Calculated properties

SrSnV2O8 (space group C2/c) by DFT (r2SCAN) -> highest phonon frequency 1000 cm-1, highest longitudinal phonon frequency at gamma 1000 cm-1, mean phonon frequency 391 cm-1, Debye temperature of the mean phonon frequency 751 K, widest phonon gap 193 cm-1, zero point energy 72.8 meV/atom
cubic Mn1 Pt1 Sb1 (space group F-43m) by DFT (r2SCAN) -> highest phonon frequency 202 cm-1, mean phonon frequency 138 cm-1, Debye temperature of the mean phonon frequency 264 K, widest phonon gap 9 cm-1, zero point energy 25.6 meV/atom, isochoric specific heat at 298 K 0.193 J/(g K)
monoclinic Ba2 Bi1 O6 Y1 (space group C2/m) by DFT (r2SCAN) -> highest phonon frequency 691 cm-1, mean phonon frequency 265 cm-1, Debye temperature of the mean phonon frequency 509 K, widest phonon gap 108 cm-1, zero point energy 49.3 meV/atom, isochoric specific heat at 298 K 0.316 J/(g K)
TiV2O7 (space group Pa-3) by DFT (r2SCAN) -> highest phonon frequency 1050 cm-1, mean phonon frequency 395 cm-1, Debye temperature of the mean phonon frequency 757 K, widest phonon gap 189 cm-1, zero point energy 73.4 meV/atom, isochoric specific heat at 298 K 0.699 J/(g K)
monoclinic Ca2 O9 V2 (space group C2/c) by DFT (r2SCAN) -> highest phonon frequency 1603 cm-1, mean phonon frequency 378 cm-1, Debye temperature of the mean phonon frequency 726 K, widest phonon gap 626 cm-1, zero point energy 70.4 meV/atom, isochoric specific heat at 298 K 0.749 J/(g K)
tetragonal O4 Pb1 Zr1 (space group I41md) by DFT (r2SCAN) -> highest phonon frequency 730 cm-1, mean phonon frequency 319 cm-1, Debye temperature of the mean phonon frequency 612 K, widest phonon gap 28 cm-1, zero point energy 59.4 meV/atom, isochoric specific heat at 298 K 0.331 J/(g K)
cubic Ge1 O6 Se2 (space group Pa-3) by DFT (r2SCAN) -> highest phonon frequency 873 cm-1, mean phonon frequency 402 cm-1, Debye temperature of the mean phonon frequency 771 K, widest phonon gap 95 cm-1, zero point energy 74.7 meV/atom, isochoric specific heat at 298 K 0.495 J/(g K)
melilite-type Ba2CuGe2O7 by DFT (r2SCAN) -> highest phonon frequency 828 cm-1, highest longitudinal phonon frequency at gamma 828 cm-1, mean phonon frequency 324 cm-1, Debye temperature of the mean phonon frequency 621 K, widest phonon gap 183 cm-1, zero point energy 60.2 meV/atom
monoclinic Al2 S2 Se1 (space group C2/m) by r2SCAN+rVV10 -> highest phonon frequency 551 cm-1, highest longitudinal phonon frequency at gamma 551 cm-1, mean phonon frequency 253 cm-1, Debye temperature of the mean phonon frequency 486 K, widest phonon gap 18 cm-1, zero point energy 47.1 meV/atom
monoclinic Ag2 Cr2 Ge1 S6 (space group C2/m) by DFT (r2SCAN) -> highest phonon frequency 409 cm-1, highest longitudinal phonon frequency at gamma 409 cm-1, mean phonon frequency 224 cm-1, Debye temperature of the mean phonon frequency 429 K, widest phonon gap 0 cm-1, zero point energy 41.6 meV/atom
Y2PtSi3 (space group P6/mmm) by DFT (r2SCAN) -> highest phonon frequency 493 cm-1, mean phonon frequency 217 cm-1, Debye temperature of the mean phonon frequency 416 K, widest phonon gap 45 cm-1, zero point energy 40.4 meV/atom, isochoric specific heat at 298 K 0.293 J/(g K)
orthorhombic Ag2 Bi1 F6 (space group Pmn21) by DFT (r2SCAN) (remark: may be too low, without LO-TO splitting) -> highest phonon frequency 433 cm-1
trigonal Mg1 Te5 Zn4 (space group P3m1) by r2SCAN+rVV10 -> highest phonon frequency 304 cm-1, mean phonon frequency 135 cm-1, Debye temperature of the mean phonon frequency 258 K, widest phonon gap 58 cm-1, zero point energy 25.0 meV/atom, isochoric specific heat at 298 K 0.258 J/(g K)
trigonal Bi1 O6 Rh1 Sb1 (space group P-31c) by DFT (r2SCAN) (remark: has imaginary modes; may be too low, without LO-TO splitting) -> highest phonon frequency 644 cm-1
monoclinic O5 Pd1 Te2 (space group C2/c) by r2SCAN+rVV10 -> highest phonon frequency 812 cm-1, highest longitudinal phonon frequency at gamma 812 cm-1, mean phonon frequency 328 cm-1, Debye temperature of the mean phonon frequency 630 K, widest phonon gap 110 cm-1, zero point energy 61.0 meV/atom
monoclinic Na2 O3 S2 (space group P21/c) by DFT (r2SCAN) -> highest phonon frequency 1175 cm-1, highest longitudinal phonon frequency at gamma 1175 cm-1, mean phonon frequency 376 cm-1, Debye temperature of the mean phonon frequency 721 K, widest phonon gap 301 cm-1, zero point energy 69.9 meV/atom
monoclinic As3 Cu1 O8 (space group C2/m) by DFT (r2SCAN) (remark: has imaginary modes; may be too low, without LO-TO splitting) -> highest phonon frequency 941 cm-1
triclinic Cl1 Lu1 Mo1 O4 (space group P-1) by DFT (r2SCAN) -> highest phonon frequency 998 cm-1, highest longitudinal phonon frequency at gamma 998 cm-1, mean phonon frequency 335 cm-1, Debye temperature of the mean phonon frequency 643 K, widest phonon gap 286 cm-1, zero point energy 62.4 meV/atom
cubic Cl6 Cs2 Li1 Tl1 (space group Fm-3m) by r2SCAN+rVV10 -> highest phonon frequency 288 cm-1, highest longitudinal phonon frequency at gamma 278 cm-1, mean phonon frequency 122 cm-1, Debye temperature of the mean phonon frequency 234 K, widest phonon gap 0 cm-1, zero point energy 22.7 meV/atom
scheelite-type PrAsO4 by DFT (r2SCAN) -> highest phonon frequency 889 cm-1, highest longitudinal phonon frequency at gamma 889 cm-1, mean phonon frequency 385 cm-1, Debye temperature of the mean phonon frequency 739 K, widest phonon gap 242 cm-1, zero point energy 71.6 meV/atom
tetragonal As1 Ca4 N1 Se1 (space group I4mm) by DFT (r2SCAN) -> highest phonon frequency 534 cm-1, highest longitudinal phonon frequency at gamma 507 cm-1, mean phonon frequency 194 cm-1, Debye temperature of the mean phonon frequency 372 K, widest phonon gap 0 cm-1, zero point energy 36.1 meV/atom
tetragonal Al3 Cu1 P2 Se2 (space group P-4m2) by DFT (r2SCAN) -> highest phonon frequency 485 cm-1, highest longitudinal phonon frequency at gamma 485 cm-1, mean phonon frequency 247 cm-1, Debye temperature of the mean phonon frequency 474 K, widest phonon gap 0 cm-1, zero point energy 46.0 meV/atom
monoclinic Mn1 O8 Ta1 Zr2 (space group C2/m) by r2SCAN+U -> highest phonon frequency 850 cm-1, mean phonon frequency 356 cm-1, Debye temperature of the mean phonon frequency 684 K, zero point energy 66.3 meV/atom, isochoric specific heat at 298 K 0.420 J/(g K)
monoclinic In1 Si1 Te3 (space group C2/m) by r2SCAN+rVV10 -> highest phonon frequency 486 cm-1, mean phonon frequency 145 cm-1, Debye temperature of the mean phonon frequency 278 K, widest phonon gap 115 cm-1, zero point energy 26.9 meV/atom, isochoric specific heat at 298 K 0.223 J/(g K)
weberite-type Na2Te2O7 by DFT (r2SCAN) -> highest phonon frequency 850 cm-1, mean phonon frequency 362 cm-1, Debye temperature of the mean phonon frequency 695 K, widest phonon gap 89 cm-1, zero point energy 67.4 meV/atom, isochoric specific heat at 298 K 0.505 J/(g K)
BaAg2GeSe2S2 (space group C2) by r2SCAN+rVV10 -> highest phonon frequency 399 cm-1, highest longitudinal phonon frequency at gamma 399 cm-1, mean phonon frequency 146 cm-1, Debye temperature of the mean phonon frequency 281 K, widest phonon gap 77 cm-1, zero point energy 27.2 meV/atom
rhombohedral Ag1 Ba3 O6 Sb1 (space group R-3c) by DFT (r2SCAN) -> highest phonon frequency 610 cm-1, mean phonon frequency 252 cm-1, Debye temperature of the mean phonon frequency 483 K, widest phonon gap 34 cm-1, zero point energy 46.8 meV/atom, isochoric specific heat at 298 K 0.319 J/(g K)
tetragonal Fe1 Se2 V1 (space group P-4m2) by r2SCAN+rVV10 -> highest phonon frequency 343 cm-1, mean phonon frequency 183 cm-1, Debye temperature of the mean phonon frequency 351 K, widest phonon gap 41 cm-1, zero point energy 34.0 meV/atom, isochoric specific heat at 298 K 0.349 J/(g K)
MgCoGaO4 (space group P4122) by r2SCAN+U -> highest phonon frequency 761 cm-1, highest longitudinal phonon frequency at gamma 761 cm-1, mean phonon frequency 434 cm-1, Debye temperature of the mean phonon frequency 833 K, widest phonon gap 12 cm-1, zero point energy 80.8 meV/atom
trigonal Bi2 Cl9 Cs3 (space group P-3m1) by r2SCAN+rVV10 -> highest phonon frequency 294 cm-1
monoclinic H1 O5 S1 Sm1 (space group P21/c) by DFT (r2SCAN) -> highest phonon frequency 3684 cm-1, mean phonon frequency 624 cm-1, Debye temperature of the mean phonon frequency 1197 K, widest phonon gap 2412 cm-1, zero point energy 116.0 meV/atom, isochoric specific heat at 298 K 0.472 J/(g K)
trigonal Al1 F2 Na5 O8 P2 (space group P-3) by DFT (r2SCAN) -> highest phonon frequency 1168 cm-1, highest longitudinal phonon frequency at gamma 1168 cm-1, mean phonon frequency 409 cm-1, Debye temperature of the mean phonon frequency 784 K, widest phonon gap 304 cm-1, zero point energy 76.0 meV/atom